First-principles data

Task: estimate the r²SCAN result for Sc2Rh (I4/mcm).
Answer: absorption of a small sphere in water (400 to 700 nm) 17 μm²/μm³ and absorption of a small sphere in water (700 to 1350 nm) 6.7 μm²/μm³

Task: estimate the r²SCAN result for SrMgRhZn (R3m, rhombohedral).
Answer: absorption of a small sphere in water (400 to 700 nm) 22 μm²/μm³ and absorption of a small sphere in water (700 to 1350 nm) 7.3 μm²/μm³

Q: What does r²SCAN give for Ca5Au2Ge (I4/mcm, tetragonal)?
A: The absorption of a small sphere in water (400 to 700 nm) is 30 μm²/μm³ and the absorption of a small sphere in water (700 to 1350 nm) is 9.1 μm²/μm³.

Q: What does r²SCAN give for LaScIr (P4/nmm, tetragonal)?
A: The absorption of a small sphere in water (400 to 700 nm) is 15 μm²/μm³ and the absorption of a small sphere in water (700 to 1350 nm) is 7.7 μm²/μm³.